Calculated properties

simmonsite Na2LiAlF6
functional: r2SCAN
maximum phonon frequency: 699 1/cm
ωLO,max at Γ: 699 1/cm
average phonon frequency: 305 1/cm
Debye temp. (from avg. phonon frequency): 585 K
width of the widest forbidden frequency range between phonon bands: 74 1/cm
zero-point vibrational energy: 56.8 meV per atom

Y2AgGa3 (space group Fmmm, No. 69)
functional: r2SCAN
mean atoms-in-molecules (AIM) charge on Y: 1.65 e
mean atoms-in-molecules (AIM) charge on Ag: -0.98 e
mean atoms-in-molecules (AIM) charge on Ga: -0.77 e

In6N3PAs2 (space group P31m, No. 157), external pressure of 8 GPa
functional: PET-MAD-S 1.6 (machine-learned potential)
lowest optical-branch frequency at the BZ center (negative for an imaginary mode): 58.24 1/cm

MgCd2SeSTe (space group Cm)
functional: HSE06
lowest optical-branch frequency at the BZ center (negative for an imaginary mode): 48.88 1/cm

C20H13N3OS (space group P-1, No. 2)
functional: r²SCAN+rVV10
energy above hull (E_hull): 297 meV per atom
cohesion energy: 5.33 eV per atom
crystallographic density Dx: 1.53 g/cm³

vanadium monoselenide (space group P6_3/mmc, No. 194), uniaxial [0001] strain of -2%
functional: MACE-MPA-0 (machine-learned potential)
remark: not the ground state
lowest optical-branch frequency at the BZ center (negative for an imaginary mode): 156.9 1/cm

SrZnSbF (space group P4/nmm, No. 129)
functional: r2SCAN
shear modulus G: 18 GPa
Young's modulus of elasticity: 49 GPa

C16H17ClN2O3 (space group P-1, No. 2)
functional: r²SCAN+rVV10
n(N 2p) per atom summed over filled states: 3.6
VBM-referenced center of mass of the occupied N 2p partial DOS: -5.83 eV
n(Cl 3p) per atom summed over filled states: 5.0
VBM-referenced center of mass of the occupied Cl 3p partial DOS: -4.36 eV

Zr3TiTe8 (space group R-3m, No. 166)
functional: r²SCAN+D3(BJ)
remark: doubtful
mean density of states in a window of roughly ±0.4 eV centred on EF: 0.293 states/eV per atom

Mg4TaNb3N8 (space group R-3m, No. 166)
functional: r2SCAN
density of states at the Fermi level with spin-orbit coupling: 0.30 per eV per atom
binding energy per atom relative to free atoms (SOC included): 5.72 eV per atom

La4CrOS6 (space group Cm)
functional: r2SCAN
remark: has imaginary modes; without LO-TO splitting
highest-frequency Γ mode without LO–TO splitting: 377 1/cm

Zr2MnIn (space group Pmma, No. 51)
functional: r2SCAN
remark: metallic, and in good metals electrons carry most of the heat
T_Debye: 230 K
κ_min: 0.59 W m-1 K-1